Calculated properties

[DFT (PBEsol)] Ba3Fe2O5Te [P4/mmm] (remark: other calculations of this phase find no net moment): total spin moment = 8.18 μB/formula unit
[r2SCAN+rVV10] Cd1 Hg1 Mg2 Se4 [I4̄2m]: total spin moment = 0.00 μB per formula unit
[r2SCAN+rVV10] KLi11Au6Sn6 [P-3m1]: net magnetic moment = 0.00 μB per formula unit
[DFT (r2SCAN)] Li1 Pd7 [Fm3̄m] (remark: the magnetic order is undecided): total magnetic moment per formula unit = 1.58 μ_B
[DFT (r2SCAN)] C9 Hf3 Sb1 Tl1 Zr7 [P3m1]: magnetic moment per formula unit = 0.00 μB
[r2SCAN+rVV10] Ce3 K3 Mg1 S8 [R3̄m]: total spin moment = 1.00 μB per formula unit
[DFT (r2SCAN)] F4 Fe1 Li1 [R3̄]: magnetic moment per formula unit = 0.00 μB
[rev-vdW-DF2] LaTe3 [Cmcm]: total spin moment = 0.00 μB per formula unit
[HSEsol] Ag1 As26 I1 In26 [F4̄3m]: total spin moment per formula unit = 0.00 μB
[DFT (r2SCAN)] C3 Sn1 Zr4 [P6₃/mmc]: total magnetic moment = 0.00 μB per formula unit
[r2SCAN+U] MgNi2(PO4)2 [C2/c]: net magnetic moment = 0.00 μB per formula unit
[DFT (r2SCAN)] ZrTe2O8 [C2/c]: magnetic moment per formula unit = 0.00 μB
[hybrid DFT (HSE06)] Ba2 La1 O6 Ta1 [R3̄]: total magnetic moment per formula unit = 0.00 μB
[vdW-DF2] Co7 K4 O16 [P2₁] (remark: another spin order may be lower): total spin moment = 11.00 μB/formula unit
[hybrid DFT (HSE06)] Cu1 Ti2 Zn3 [R3̄m] (remark: another spin order may be lower): magnetic moment = 3.01 μB per formula unit
[DFT (r2SCAN)] Lu2ZrO5 [Cmcm]: net magnetic moment = 0.00 μB/formula unit